| crystal | space group | theory | remark | result |
|---|---|---|---|---|
| ZrCoAs | F-43m | PET-OMat-S (machine-learned potential) | - | unit cell volume 198.8 Å³; number of formula units Z 4 |
| Fe13Ge3 | Pm-3m | HSE06 | doubtful | unit cell volume (Z = 1) 203.0 Å³; volume per atom 12.69 Å³ |
| NbRu2Al | Fm-3m | optB88-vdW | - | unit cell volume (16 atoms) 236.4 Å³; volume per atom 14.78 Å³ |
| RbLaTiSe4 | P2_1/m | r2SCAN+rVV10 | - | unit cell volume 432.7 Å³; number of atoms in the cell 14 |
| Ba2Y2SbAs | Cmcm | MACE-MPA-0 (machine-learned potential) | - | unit cell volume 822.3 Å³; number of formula units Z 4 |
| W2SSe3 | P-3m1 | GFN1-xTB (tight binding) | - | unit cell volume 220.5 Å³; number of atoms in the cell 12; volume per atom 18.38 Å³ |
| MoRh6Sn | P4/mmm | LDA | - | unit cell volume 112.5 Å³; number of atoms in the cell 8 |
| Ti4N | Pm-3m | HSE06 | - | unit cell volume (5 atoms) 71.11 Å³ |
| Ti8Rh | I4/mmm | r2SCAN | - | unit cell volume 295.9 Å³; number of atoms in the cell 18 |
| Cd2Zn3STe4 | R3m | HSE06 | - | unit cell volume (hexagonal axes) 885.0 Å³; number of atoms in the cell 30 |
| AcUO4 | P4/mmm | r2SCAN | - | unit cell volume 87.12 Å³; number of atoms in the cell 6; volume per atom 14.52 Å³ |
| V3NiPt | Cmcm | PET-OMat-S (machine-learned potential) | - | unit cell volume (Z = 4) 264.0 Å³ |
| ScTc2 | P63/mmc | r2SCAN | - | unit cell volume 403.2 Å³; number of formula units Z 8; volume per atom 16.80 Å³ |
| ScNi4Ga | F-43m | N12 | - | unit cell volume 298.0 Å³; number of atoms in the cell 24; volume per atom 12.42 Å³ |
| Ag6Au2Te3S | R32 | r2SCAN+rVV10 | - | unit cell volume (hexagonal axes, 72 atoms) 1600 Å³ |
| Cd2SeTe | P-4m2 | PBEsol | - | unit cell volume 124.6 Å³; number of formula units Z 1 |
| Pb3HfNb2O9 | Cmmm | PET-MAD-S 1.6 (machine-learned potential) | - | unit cell volume 406.7 Å³; number of formula units Z 2 |
| Sc2SiSe | I4_1/amd | r2SCAN | - | unit cell volume 328.3 Å³; number of formula units Z 4 |
| ScCr3As3 | C2/m | r2SCAN+rVV10 | - | unit cell volume 1447 Å³; number of atoms in the cell 84 |
| Au2PbP2 | Cmcm | PET-MAD-S 1.6 (machine-learned potential) | - | unit cell volume 423.1 Å³; number of formula units Z 4 |
| Cs2MnP2O7 | Pmmn | r2SCAN+U | - | unit cell volume 561.6 Å³; number of formula units Z 2; volume per atom 23.40 Å³ |
| BeTi2O5 | Cmcm | HSE06 | - | unit cell volume (32 atoms) 327.4 Å³; volume per atom 10.23 Å³ |
| chalcopyrite-ordered Ga2SbAs | - | r2SCAN+rVV10 | - | unit cell volume 405.0 Å³; number of atoms in the cell 16 |
| calcium nickel nitride (CaNiN) | P4_2/mmc | optB86b-vdW | - | unit cell volume (6 atoms) 87.59 Å³ |